With r²SCAN, we obtain for tetragonal lanthanum nickel silver germanide La2Ni4AgGe3 (P-4m2, No. 115) a volume of the conventional unit cell (10 atoms) of 174.3 Å³ and a volume per atom of 17.43 Å³. Calculations on cubic La4CTe4 (P-43m, No. 215) with r2SCAN+rVV10 yield a unit-cell volume (Z = 1) of 286.7 Å³.